Calculations on BaHSeBr (space group P63mc) with HSE06 hybrid DFT yield a cell volume (Z = 2) of 252.0 Å³.

With r2SCAN meta-GGA, we obtain for rhombohedral Zn$_{2}$Pd$_{3}$Li$_{3}$ (space group R3m) a cell volume (hexagonal axes) of 325.9 Å³ and a number of atoms in the cell of 24.

With r²SCANh, we obtain for monoclinic Al$_{7}$Ga$_{16}$In$_{8}$YO$_{48}$ (space group C2) a cell volume of 1782 Å³ and a number of atoms in the cell of 160.

Calculations on rhombohedral AlGaO$_{3}$ (space group R3c) with DFT (PBEsol) yield a cell volume (hexagonal axes) of 273.4 Å³ and a number of formula units Z of 6.

With SCAN, we obtain for tetragonal SnSiGe$_{2}$ (space group P$\bar{4}$m2) a cell volume of 98.98 Å³ and a number of atoms in the cell of 4.

With PET-OMat-S+D3(BJ) (machine-learned potential), we obtain for trigonal ZnHgS$_{2}$ (space group P3m1) a cell volume (4 atoms) of 90.01 Å³.

With r²SCAN+D4, we obtain for rhombohedral gallium fluoride a cell volume (hexagonal axes) of 271.0 Å³ and a number of atoms in the cell of 24.

Calculations on rhombohedral SnPd$_{2}$Na$_{2}$ (space group R$\bar{3}$m) with r2SCAN meta-GGA yield a cell volume (hexagonal axes) of 916.7 Å³ and a number of formula units Z of 9.

With SOGGA, we obtain for tetragonal Ga$_{2}$CoMgBa (space group P4/mmm) a cell volume (Z = 1) of 104.3 Å³ and a volume per atom of 20.86 Å³.

Calculations on tetragonal Pt$_{8}$Mn (space group I4/mmm) with r2SCAN meta-GGA yield a cell volume of 272.5 Å³ and a number of formula units Z of 2.

Calculations on monoclinic Mo$_{2}$Nb$_{6}$Hf (space group C2/m) with r2SCAN meta-GGA yield a cell volume of 320.8 Å³ and a number of formula units Z of 2.

With PET-OMat-S (machine-learned potential), we obtain for ZrHfCu (space group I4mm) a cell volume of 114.5 Å³ and a number of formula units Z of 2.

Calculations on tetragonal Pt$_{4}$PdSb$_{2}$ (space group P4/mmm) with r2SCAN meta-GGA yield a cell volume of 123.9 Å³ and a number of formula units Z of 1.

Calculations on orthorhombic RuTa$_{11}$ (space group Immm) with SevenNet-0 (machine-learned potential) yield a cell volume of 428.8 Å³ and a number of formula units Z of 2.

Calculations on Sn3As2 (space group R-3m) with optB86b-vdW yield a cell volume (hexagonal axes, 15 atoms) of 386.7 Å³ and a volume per atom of 25.78 Å³.

Calculations on monoclinic Mg$_{4}$Se$_{3}$Te (space group Cm) with PET-OMat-S+D3(BJ) (machine-learned potential) yield a cell volume of 440.3 Å³ and a number of formula units Z of 2.